Computed values

Formula & Symmetry & Theory & Remark & Result \\
\hline
BaSrSn2N4 & I-4 & PBEsol & doubtful & mean electronic relative permittivity 6.807; long-wavelength refractive index (mean over directions) 2.609 \\
PtKRbC2 & #156 & r2SCAN & doubtful & mean electronic relative permittivity 6.666; long-wavelength refractive index (mean over directions) 2.582 \\
ZnCd3SeTe3 & #25 & PBEsol & doubtful & mean electronic relative permittivity 8.927; mean lattice thermal conductivity at 300 K 4.770 W/(m K); mean lattice thermal conductivity at 300 K with a single isotope of each element 4.836 W/(m K); long-wavelength refractive index (mean over directions) 2.988 \\
SrSnPbTe3 & Imm2 & LDA & doubtful & mean electronic relative permittivity 17.96; long-wavelength refractive index (mean over directions) 4.237 \\